DFT results

Task: estimate the r²SCAN+rVV10 shifted to the HSE06 gap result for C<sub>8</sub>H<sub>20</sub>BiCuI<sub>5</sub>N in P-1, No. 2.
Answer: RI (λ = 589 nm, close to the ac-plane normal) 2.08, refractive index (589 nm, nearly ⊥ ab plane) 2.10 and refractive index n at 8° from [100] (λ = 589 nm) 2.19

Q: What does r²SCAN+U shifted to the HSE06 gap give for Cs<sub>2</sub>V<sub>4</sub>O<sub>9</sub> in I-42d, No. 122?
A: The n<sub>o</sub>(589 nm) is 1.86 and the n<sub>c</sub>(589 nm) is 2.00.

Q: What does r²SCAN shifted to the HSE06 gap give for LiScHfO4 in Imma?
A: The RI at 589 nm (along a) is 1.90, the n<sub>b</sub>(589 nm) is 1.93 and the n<sub>c</sub>(589 nm) is 1.91.

Q: What does r²SCAN shifted to the HSE06 gap give for CaGeSiO<sub>5</sub> in C2/c, No. 15?
A: The RI at 589 nm (along a) is 1.76, the refractive index at 589 nm normal to the ab plane is 1.77 and the n<sub>b</sub>(589 nm) is 1.79.

Task: estimate the r²SCAN+rVV10 shifted to the HSE06 gap result for In<sub>3</sub>AsS<sub>3</sub> in Cm, No. 8.
Answer: n<sub>b</sub>(589 nm) 2.69, refractive index n at 13° from [100] (λ = 589 nm) 2.86 and refractive index n for 589 nm light polarised at 25° to the c axis 2.93

Task: estimate the r²SCAN shifted to the HSE06 gap result for La<sub>3</sub>ONS<sub>2</sub> in C2/m, No. 12.
Answer: refractive index (589 nm, nearly ⊥ ab plane) 2.43, n<sub>b</sub>(589 nm) 2.44 and refractive index n at 4° from [100] (λ = 589 nm) 2.44

Q: What does r²SCAN+rVV10 shifted to the HSE06 gap give for Cs2Ho2HfS6 in C2/m?
A: The refractive index at 589 nm normal to the ab plane is 2.22, the RI at 589 nm (along a) is 2.38 and the n<sub>b</sub>(589 nm) is 2.38.

Q: What does r²SCAN shifted to the HSE06 gap give for LaZn<sub>3</sub>As<sub>3</sub> in Pnma, No. 62?
A: The RI at 589 nm (along a) is 4.94, the n<sub>b</sub>(589 nm) is 4.54 and the n<sub>c</sub>(589 nm) is 4.56.